DFT results

Au$_3$Ga in contact with a-SiO$_2$ by r2SCAN with HSE06 band edges (remark: a learned potential made the glass; doubtful) -> hole Schottky barrier 4.786 eV
CrSe3 [P21/m] by r2SCAN+rVV10 -> logarithmic volume derivative of the magnetic moment 0.39, bulk modulus 22.6 GPa